Simulation summary

r2SCAN+rVV10 gives ZnSnSb₂ (zinc tin antimonide) [P4̄m2] an energy of formation of -0.1 eV/atom.
r2SCAN gives MoCr₄Ru [F4̄3m] a nearest neighbours (Cr–Cr) of 2.34 Å, a nearest neighbours (Mo–Cr) of 2.77 Å and a nearest neighbours (Cr–Ru) of 2.78 Å.
r2SCAN predicts that the (71-1) surface of Al4TiO8 [C2/m] (ending in AlO2 (out of Al4TiO8) over Al3TiO6 (out of Al4TiO8) and Al4TiO8) has an outer atoms move out from slab middle (O) of -0.13 Å and an outer atoms move out from slab middle (Al) of -0.52 Å.
PET-OMat-S (machine-learned potential) predicts that YAg2Si2 [I4/mmm] has an elastic constant C44 of 55.32 GPa, a Poisson's ratio (Hill average) of 0.287, a longitudinal speed of sound in a polycrystal of 5.022 km/s, a transverse speed of sound in a polycrystal of 2.746 km/s and an elastic Debye temperature of 344.1 K.
RPBE predicts that the (011̄8) surface of YZr₃N₄ [R3̄m] (remark: on (01−18), next to N, Y and Zr) has an energy of N2's fragments side by side in RPBE of 2.05 eV.
r2SCAN predicts that Li₂Ga [Cmcm] (-1% strain applied along the [010] axis) (remark: without LO-TO splitting) has a top optical phonon of 425 cm-1.
MACE-MPA-0 (machine-learned potential) predicts that WFePt6 [P4/mmm] has a shear modulus (Hill average) of 107.2 GPa, a Young's modulus (Hill average) of 284.7 GPa, a highest zone-centre vibration of the computed cell of 179.5 cm⁻¹, a Poisson's ratio (Hill average) of 0.328, a longitudinal speed of sound in a polycrystal of 4.678 km/s and a transverse speed of sound in a polycrystal of 2.365 km/s.
r2SCAN predicts that PrPd₂Ge [Pnma] has a bulk modulus of 115 GPa.